| crystal | symmetry | theory | remark | result |
|---|---|---|---|---|
| Co₄Fe | I4/m | BEEF-vdW | - | total magnetic moment 9.49 μB per formula unit |
| V₂Pb₃O₈ | C2 | DFT (PBE) | - | total magnetic moment 0.00 μB/formula unit |
| K2MnTe2 | Ibam | r2SCAN meta-GGA | - | total magnetic moment 0.00 μB per formula unit |
| Al₅Co₄Mn | P4/mmm | DFT-LDA | other calculations of this phase find no net moment | net magnetic moment 1.78 μB/formula unit |
| C₆O₂Cl₆ | P-1 | r2SCAN+D4 | - | magnetic moment 0.00 μB/formula unit |
| Magnéli phase V₆O₁₁ | - | r2SCAN+U | - | magnetic moment per formula unit 8.00 μB |
| Fe₅CuO₈ | F-43m | r2SCAN+U | - | total magnetic moment 15.00 μB per formula unit |
| Fe₃Te₄ | C2/m | DFT (PBEsol) | not the ground state | magnetic moment 3.65 μB/formula unit |
| TlCa₃H₄ | P4/mmm | r2SCAN meta-GGA | - | magnetic moment 0.74 μB/formula unit |
| AlPbB₂O₅F | Pmn2₁ | DFT (PBE) | - | net magnetic moment 0.00 μB/formula unit |
| Zr₃NaTe₆ | P-31m | optB86b-vdW | - | net magnetic moment per formula unit 0.00 μB |
| Mo₂Al₂O₇ | P-1 | r2SCAN meta-GGA | - | total spin moment 0.00 μB/formula unit |
| Fe₄Ca₄P₄C₃N | I4mm | r2SCAN meta-GGA | another spin order may be lower | total magnetic moment per formula unit 5.36 μB |
| PdSrS₂ | Cmcm | r2SCAN+rVV10 | - | magnetic moment 0.00 μB per formula unit |
| MnS₂ | Fmm2 | DFT-LDA | another spin order may be lower | net magnetic moment per formula unit 1.22 μB |
| Fe2CoNi3B6 | Amm2 | DFT-LDA | another spin order may be lower | net moment 1.66 μB per formula unit |
| CdIr₄NaGe₄ | P4/mmm | r2SCAN meta-GGA | - | total magnetic moment 0.00 μB per formula unit |
| GaY₅Se₅ | C2/m | r2SCAN meta-GGA | - | net magnetic moment per formula unit 0.00 μB |
| Be₅Sr₂P₇ | P-4m2 | r2SCAN meta-GGA | - | magnetic moment 0.00 μB/formula unit |
| Hf4Fe3Al16 | P4/mmm | r2SCAN meta-GGA | - | net moment per formula unit 0.00 μB |
| Co₂MnZr₃O | Fd-3m | r2SCAN meta-GGA | - | net magnetic moment per formula unit 4.25 μB |
| Fe₃Ru₃La₂Si₄ | P2/m | DFT (PBEsol) | another spin order may be lower | magnetic moment 3.88 μB per formula unit |
| W3CoGa2C | Fd-3m | DFT (PBEsol) | - | net moment 0.00 μB per formula unit |
| Pd₃Co | P6₃/mmc | DFT (PBEsol) | - | net magnetic moment per formula unit 3.11 μB |
| Cu₈BaAs₄ | I4/m | DFT (PBE) | - | magnetic moment 0.00 μB/formula unit |
| PdNi₄Co | P4/mmm | DFT (PBEsol) | another spin order may be lower | net magnetic moment per formula unit 4.50 μB |
| AlSbO4 | I41md | r2SCAN meta-GGA | - | total magnetic moment 0.00 μB/formula unit |
| GaAlMn₂ | P4/mmm | HSE06 hybrid DFT | other calculations of this phase find no net moment | magnetic moment 8.06 μB per formula unit |
| Al₂Be₃Li | P6₃/mmc | DFT (PBEsol) | - | magnetic moment per formula unit 0.00 μB |
| VNiB | Cmcm | r2SCAN meta-GGA | - | net moment per formula unit 0.00 μB |
| MnCoCaGe₂ | I-4m2 | DFT-LDA | - | magnetic moment per formula unit 2.18 μB |
| Cu₂AgPS₄ | I-42m | r2SCAN meta-GGA | - | net magnetic moment per formula unit 0.00 μB |